Simulation summary

Crystal  Symmetry  Method  Result
ordered In0.5Ga1.5Se3  P21  r2SCAN+rVV10  volume of the conventional unit cell (60 atoms) 1543 Å³
Pd5PtSi3  Amm2  SevenNet-0 (machine-learned potential)  unit cell volume (Z = 2) 264.6 Å³
TlKO2  Fd-3m  PBEsol+D3  volume of the conventional unit cell 901.0 Å³; number of formula units Z 8
CmCd3O4  Pm-3m  DFT-r2SCAN  cell volume (8 atoms) 115.0 Å³